First-principles data

With PBE+U, we obtain for Ca3GdNiO6 [R-3c, No. 167] a unit cell volume (hexagonal axes, 66 atoms) of 849.4 Å³.
Calculations on Ag2CaSe4Si [I222, No. 23] with r2SCAN+rVV10 yield a volume of the conventional unit cell (16 atoms) of 381.0 Å³ and a volume per atom of 23.81 Å³.
With PBE0, we obtain for In2O16Rb2Te6 [P-1, No. 2] a conventional cell volume of 470.6 Å³ and a number of formula units Z of 1.
Calculations on O8Sn3Zr [Cm, No. 8] with r²SCAN yield a unit cell volume (24 atoms) of 342.4 Å³ and a volume per atom of 14.26 Å³.